Calculated properties

Q: What does MACE-MPA-0+D3(BJ) (machine-learned potential) give for ScAl5N6 in R32?
A: The cell volume (hexagonal axes, Z = 3) is 367.9 Å³ and the volume per atom is 10.22 Å³.

Task: estimate the DFT-PBEsol result for NbW in Cmme.
Answer: cell volume 131.8 Å³ and number of atoms in the cell 8

Task: estimate the DFT (LDA) result for TiCo6Si2Ge4 in P-6m2.
Answer: cell volume (13 atoms) 154.0 Å³

Q: What does DFT-PBEsol give for In4GaP3As2 in Imm2?
A: The cell volume (20 atoms) is 505.6 Å³.

Task: estimate the DFT-PBE result for InSc3N4 in P-6m2.
Answer: cell volume (8 atoms) 111.9 Å³ and volume per atom 13.99 Å³

Q: What does r²SCAN+D3(BJ) give for Zn4Br7Cl in Fmm2?
A: The cell volume is 1335 Å³ and the number of formula units Z is 4.

Q: What does DFT-PBE give for CaTe in P6_3/mmc?
A: The cell volume is 132.2 Å³ and the number of formula units Z is 2.

Q: What does r²SCAN+U+rVV10 give for K2AgCrCl6 in P-3m1?
A: The cell volume (10 atoms) is 262.8 Å³ and the volume per atom is 26.28 Å³.

Task: estimate the PET-MAD-S 1.6 (machine-learned potential) result for AlSb in P42/mnm.
Answer: cell volume 247.4 Å³ and number of atoms in the cell 8

Q: What does DFT-HSE06 give for Hf2ZrAl3 in Cmmm?
A: The cell volume (12 atoms) is 226.8 Å³.

Q: What does DFT-PBEsol give for chalcopyrite CuGaSe2 in I-42d?
A: The cell volume (Z = 4) is 347.4 Å³.

Q: What does r²SCAN+rVV10 give for MnPdPt2 in P4/mmm?
A: The cell volume is 58.76 Å³ and the number of formula units Z is 1.

Q: What does PBEsol0+SOC give for ordered PbS0.4Se0.6 in R3m?
A: The cell volume (hexagonal axes, 30 atoms) is 1056 Å³.

Q: What does DFT-HSE06 give for Sr7CaRu4Ga4 in R3m?
A: The cell volume (hexagonal axes) is 1562 Å³ and the number of atoms in the cell is 48.

Q: What does DFT-r2SCAN give for Hf3ZrTi4Pd4 in I4mm?
A: The cell volume is 425.1 Å³ and the number of atoms in the cell is 24.

Task: estimate the DFT-r2SCAN result for Ti5Si2As2 in Cmce.
Answer: cell volume 565.9 Å³ and number of atoms in the cell 36

Q: What does SevenNet-0 (machine-learned potential) give for SrAgSF in P4/nmm?
A: The cell volume is 155.1 Å³, the number of atoms in the cell is 8 and the volume per atom is 19.39 Å³.

Q: What does SevenNet-0 (machine-learned potential) give for Zr2CrFe3 in R-3m (remark: not the ground state)?
A: The cell volume (hexagonal axes) is 263.0 Å³ and the number of formula units Z is 3.

Task: estimate the rMS-RPBEl result for Zr3PtCu2Al3 in P-62m.
Answer: cell volume (9 atoms) 153.2 Å³

Task: estimate the DFT-PBEsol result for CdGe2ZnO4 in Pm.
Answer: cell volume 112.5 Å³, number of atoms in the cell 8 and volume per atom 14.06 Å³

Task: estimate the DFT-PBEsol result for Pd2Pt6In in Imm2.
Answer: cell volume 275.0 Å³ and number of formula units Z 2

Task: estimate the DFT-r2SCAN result for Hg2Ta2O7 in Fd-3m.
Answer: cell volume (Z = 8) 1152 Å³

Q: What does DFT-PBEsol give for Ti3Pd3Ge2Si in P-62m?
A: The cell volume is 134.5 Å³ and the number of atoms in the cell is 9.

Q: What does DFT-r2SCAN give for PtIn6Ga2O8 in Fm-3m?
A: The cell volume (Z = 4) is 1009 Å³.

Task: estimate the HSE06+D3 result for CuAu4Sb4P8F47 in P1.
Answer: cell volume (Z = 1) 1020 Å³

Q: What does SevenNet-0 (machine-learned potential) give for NdSH in P4/nmm?
A: The cell volume (6 atoms) is 104.2 Å³ and the volume per atom is 17.37 Å³.

Task: estimate the r²SCANh result for Ba8Ta7WO16N8 in P4mm.
Answer: cell volume (Z = 1) 565.2 Å³

Task: estimate the OFR2 result for Pt2Ag3 in I4/mmm.
Answer: cell volume 159.5 Å³ and number of formula units Z 2

Task: estimate the RPBE result for Pd6Bi3SbSe4 in Cm.
Answer: cell volume (28 atoms) 648.0 Å³

Q: What does r²SCAN+SOC give for Ta5WN6 in P-6?
A: The cell volume is 135.1 Å³ and the number of formula units Z is 1.

Task: estimate the DFT-r2SCAN result for AgSn in I4_1/amd.
Answer: cell volume (8 atoms) 173.5 Å³

Q: What does rVV10 give for Zr4Ti4Ag3Au in I4mm?
A: The cell volume (Z = 2) is 468.5 Å³.